r2SCAN+rVV10 gives YbMg$_{2}$Sb$_{2}$ [No. 164] a first-neighbor distance r(Mg–Sb) of 2.83 angstrom and a first-neighbor distance r(Yb–Sb) of 3.21 angstrom.
DFT (r2SCAN) gives Sr$_{2}$CePuN$_{4}$ [No. 10] a first-neighbor distance r(Pu–N) of 2.38 angstrom, a first-neighbor distance r(Ce–N) of 2.42 angstrom and a first-neighbor distance r(Sr–N) of 2.71 angstrom.
DFT (r2SCAN) predicts that Y$_{3}$Rh$_{4}$Sn [No. 166] has a first-neighbor distance r(Y–Rh) of 2.81 angstrom and a first-neighbor distance r(Rh–Sn) of 2.86 angstrom.
DFT (r2SCAN) gives SrMg2PtGa [I4mm] a first-neighbor distance r(Pt–Ga) of 2.49 angstrom, a first-neighbor distance r(Mg–Pt) of 2.70 angstrom and a first-neighbor distance r(Sr–Ga) of 3.36 angstrom.
DFT (r2SCAN) predicts that AgGa5Bi [P4/mmm] has a first-neighbor distance r(Ag–Ga) of 2.89 angstrom, a minimum Ga–Ga interatomic distance of 2.89 angstrom and a first-neighbor distance r(Ga–Bi) of 3.06 angstrom.
r2SCAN+U predicts that Li$_{2}$Mn$_{3}$Cl$_{8}$ [No. 64] has a first-neighbor distance r(Li–Cl) of 2.36 angstrom and a first-neighbor distance r(Mn–Cl) of 2.50 angstrom.
DFT (r2SCAN) predicts that CuAlGe [No. 216] has a first-neighbor distance r(Cu–Al) of 2.49 angstrom and a first-neighbor distance r(Cu–Ge) of 2.49 angstrom.
DFT (r2SCAN) predicts that Sr$_{3}$Rh$_{2}$Ga$_{2}$ [No. 57] has a first-neighbor distance r(Rh–Ga) of 2.56 angstrom, a first-neighbor distance r(Sr–Rh) of 3.04 angstrom and a first-neighbor distance r(Sr–Ga) of 3.05 angstrom.
DFT (r2SCAN) gives Sc$_{4}$TiN$_{5}$ [No. 139] a first-neighbor distance r(Ti–N) of 2.11 angstrom and a first-neighbor distance r(Sc–N) of 2.17 angstrom.
DFT (r2SCAN) gives Sc$_{2}$Rh [No. 140] a first-neighbor distance r(Sc–Rh) of 2.78 angstrom.
DFT (r2SCAN) predicts that Sc3AgGa3 [C2/m] has a minimum Ga–Ga interatomic distance of 2.45 angstrom, a first-neighbor distance r(Ag–Ga) of 2.51 angstrom and a first-neighbor distance r(Sc–Ga) of 2.85 angstrom.
DFT (r2SCAN) predicts that Na$_{2}$Mg$_{3}$H$_{8}$ [No. 12] has a first-neighbor distance r(Mg–H) of 1.93 angstrom and a first-neighbor distance r(Na–H) of 2.24 angstrom.
r2SCAN+rVV10 gives LiIn$_{3}$Cl$_{6}$ [No. 225] a first-neighbor distance r(Li–Cl) of 2.49 angstrom and a first-neighbor distance r(In–Cl) of 2.50 angstrom.
DFT (r2SCAN) gives CrZn$_{5}$ [No. 65] a minimum Zn–Zn interatomic distance of 2.62 angstrom and a first-neighbor distance r(Cr–Zn) of 2.71 angstrom.
DFT (r2SCAN) predicts that AgCrZrSe4 [Imma] has a first-neighbor distance r(Ag–Se) of 2.57 angstrom, a first-neighbor distance r(Cr–Se) of 2.58 angstrom and a first-neighbor distance r(Zr–Se) of 2.70 angstrom.
r2SCAN+rVV10 predicts that Y$_{8}$CP$_{3}$Te$_{4}$ [No. 166] has a first-neighbor distance r(Y–C) of 2.61 angstrom, a first-neighbor distance r(Y–P) of 2.77 angstrom and a first-neighbor distance r(Y–Te) of 3.08 angstrom.
r2SCAN+rVV10 predicts that Na$_{2}$CaZnBi$_{2}$ [No. 26] has a first-neighbor distance r(Zn–Bi) of 2.80 angstrom, a first-neighbor distance r(Na–Bi) of 3.09 angstrom and a first-neighbor distance r(Ca–Bi) of 3.23 angstrom.
r2SCAN+U gives alpha-silver neptunyl(V) selenite a first-neighbor distance r(Se–O) of 1.70 angstrom, a first-neighbor distance r(Np–O) of 1.85 angstrom and a first-neighbor distance r(Ag–O) of 2.31 angstrom.
DFT (r2SCAN) predicts that Li3Si9B36C [R3m] has a first-neighbor distance r(B–C) of 1.64 angstrom, a minimum B–B interatomic distance of 1.70 angstrom, a first-neighbor distance r(Si–C) of 1.81 angstrom, a first-neighbor distance r(Si–B) of 1.97 angstrom, a minimum Si–Si interatomic distance of 2.32 angstrom and a first-neighbor distance r(Li–B) of 2.49 angstrom.
DFT (r2SCAN) gives Mg$_{5}$Ni [No. 51] a first-neighbor distance r(Mg–Ni) of 2.62 angstrom.
DFT (r2SCAN) gives InHfTaO6 [P-31c] a first-neighbor distance r(Ta–O) of 1.99 angstrom, a first-neighbor distance r(Hf–O) of 2.08 angstrom and a first-neighbor distance r(In–O) of 2.21 angstrom.
DFT (r2SCAN) predicts that ScRu$_{3}$C [No. 221] has a first-neighbor distance r(Ru–C) of 2.03 angstrom and a first-neighbor distance r(Sc–Ru) of 2.87 angstrom.
DFT (r2SCAN) predicts that RbYSi$_{2}$O$_{6}$ [No. 15] has a first-neighbor distance r(Si–O) of 1.60 angstrom, a first-neighbor distance r(Y–O) of 2.21 angstrom and a first-neighbor distance r(Rb–O) of 2.80 angstrom.
DFT (r2SCAN) predicts that Zr$_{8}$Cu [No. 139] has a first-neighbor distance r(Zr–Cu) of 3.09 angstrom and a minimum Zr–Zr interatomic distance of 3.11 angstrom.